We ran r2SCAN on Cr6CN3 [R3] and found that its mean Bader basin volume V$_{Bader}$ of Cr is 9.8 Å^3, its mean Bader basin volume V$_{Bader}$ of C is 10.2 Å^3 and its mean Bader basin volume V$_{Bader}$ of N is 9.4 Å^3. We ran MACE-MPA-0 (machine-learned potential) on orthorhombic Nb$_5$RuSiGe [Pmm2] (1 + 1 superlattice) and found that its formation enthalpy is -0.36 eV/atom. We ran r2SCAN on tetragonal platinum indium silicide Pt$_5$InSi [P4/mmm] and found that its free-carrier plasma energy without interband screening is 4.62 eV, its lowest bare plasma energy over all polarisations is 4.29 eV, its lowest plasmon frequency is 17.59 eV, its Q$_{LSP}$ (−ε′/ε″) at 633 nm is 0.07, its α$_s$ (opaque sample) is 38 % and its visible light transmittance of a 10 nm film is 18 %. When CsCl-type PdIn is calculated with r2SCAN, for the best-conducting or the mean polarisation (remark: above a zero of ε1 at 3.73 eV that is too damped to count), the E$_{pl}$ of the lowest plasmon mode (best-conducting or average polarization) is 11.57 eV. We ran r2SCAN on TiV2Sn [P42/mmc] and found that its bulk modulus B$_0$ is 114 GPa. When a (010) slab of orthorhombic cadmium beryllium sulfide CdBeS$_2$ [Pna2$_1$] (another cut) is calculated with r2SCAN+rVV10, the specific surface energy is 0.66 J m⁻². We ran PBEsol on tetragonal silver cadmium tin telluride Ag$_2$CdSnTe$_4$ [I$\bar{4}$2m] (-1% uniaxial strain along [001]) and found that its E(ε) − E(0) is 0.246 meV per atom and its σ (uniaxial, tension positive) is -0.228 GPa. When substitutional magnesium (MgC) in diamond (carbon) is calculated with HSE06, the (+1/0) thermodynamic transition level above the valence band edge is 1.32 eV, the (+1/0) thermodynamic transition level below the conduction band edge is 3.99 eV, the (0/-1) thermodynamic transition level above the valence band edge is 2.10 eV, the (0/-1) thermodynamic transition level below the conduction band edge is 3.20 eV, the (-1/-2) thermodynamic transition level above the valence band edge is 2.92 eV and the (-1/-2) thermodynamic transition level below the conduction band edge is 2.38 eV. We ran r2SCAN+U on hexagonal Mn$_4$SiO$_7$ [P6$_3$] (at 600 K) and found that its force from third-order IFCs as % of that from second-order IFCs at classical thermal displacements is 22, its percentage share of four-phonon interactions in the scattering of heat-conducting phonons is 13 and its percentage of κ$_{lat}$ carried by phonon coherences is 29. We ran r2SCAN+rVV10 with HSE06 band edges on I41/a SrMoO4(001) on Cmc21 SrBi2Ta2O9(100) and found that its valence band offset of SrMoO$_4$ with respect to SrBi$_2$Ta$_2$O$_9$ is -0.66 eV and its conduction band offset of SrMoO$_4$ with respect to SrBi$_2$Ta$_2$O$_9$ is 0.79 eV. We ran r2SCAN on tetragonal MnCu$_{12}$Ga$_3$ intermetallic [P4/mmm] and found that its maximum spin moment within an atomic sphere is 3.94 μ_B. We ran r2SCAN on D03 Fe$_3$Ga and found that its average Bader charge of Fe is 0.02 e and its average Bader charge of Ga is -0.07 e.